| crystal | symmetry | system | functional | remark | highest power factor over relaxation time (300 K) [×10¹⁰ W/(m K² s)] | highest power factor over relaxation time (600 K) [×10¹⁰ W/(m K² s)] | highest power factor over relaxation time (900 K) [×10¹⁰ W/(m K² s)] |
|---|---|---|---|---|---|---|---|
| V2Ba3S8 | R-3m, No. 166 | electron carriers | r²SCAN + spin-orbit coupling | The undoped crystal's own electrons and holes change the coefficient by 10 μV/K or more up to 10¹⁸ per cm³ at 900 K, and the second set's often at heavier doping and lower temperature too. Those values hang on the gap, and on giving electrons and holes the same relaxation time. r2SCAN usually makes a gap too narrow. HSE06 gives these bands a gap of 2.12 eV | 14 | 16 | 16 |
| ZnSr2N2 | I4/mmm, No. 139 | electron carriers | r²SCAN + spin-orbit coupling | The undoped crystal's own electrons and holes change the coefficient by 10 μV/K or more up to 10¹⁸ per cm³ at 900 K, and the second set's often at heavier doping and lower temperature too. Those values hang on the gap, and on giving electrons and holes the same relaxation time. r2SCAN usually makes a gap too narrow. HSE06 gives these bands a gap of 1.64 eV | 24 | 67 | 100 |